Simulation summary

When As3 Ru2 Sb1 (Pm) is calculated with r²SCAN, the mean electron effective mass is 0.76 electron masses.
When the lithium lead fluoride Li₂PbF₆ (P3̄1m) is calculated with r²SCAN, the energy above hull is 0.0 meV/atom, the cohesive energy is 3.89 eV/atom, the density is 5.51 g/cm³ and the formation energy with spin-orbit coupling is -2.603 eV/atom.